Simulation summary

When BeZn$_{3}$S$_{3}$Se in R3m is calculated with PBEsol, the unit cell volume (hexagonal axes, Z = 3) is 445.8 Å³.
When InGaSe$_{3}$ in R3m is calculated with r²SCAN+rVV10, the volume of the conventional unit cell (hexagonal axes, 15 atoms) is 378.6 Å³ and the volume per atom is 25.24 Å³.